* Ca2CoWO6 in C2/m, #12: r2SCAN+U elastic modulus c11 258 GPa, elastic modulus c12 90.3 GPa, elastic modulus c13 116 GPa, elastic modulus c22 249 GPa, elastic modulus c23 111 GPa, elastic modulus c33 264 GPa
* BaRh(BO3)2 in R-3, #148: r²SCAN elastic modulus c15 -16.2 GPa
* ThB12H12 in Cc: r²SCAN elastic modulus c11 17.9 GPa, elastic modulus c12 7.9 GPa, elastic modulus c13 11.3 GPa, elastic modulus c22 27.2 GPa, elastic modulus c23 3.2 GPa, elastic modulus c33 44.0 GPa
* SrFe3O(PO4)3 in P21/m: r2SCAN+U elastic modulus c46 -1.1 GPa